{"compound": "Na3AlP2", "space_group": "Ibam", "method": "ensemble Monte Carlo (on r2SCAN's valleys corrected by HSE06)", "remark": "with couplings borrowed from higher states", "electron drift velocity at 100 kV/cm [10⁷ cm/s]": 0.54}
{"compound": "stannite ZnCu2GeS4", "method": "ensemble Monte Carlo (on r2SCAN's valleys corrected by HSE06)", "electron drift velocity at 100 kV/cm [10⁷ cm/s]": 0.90}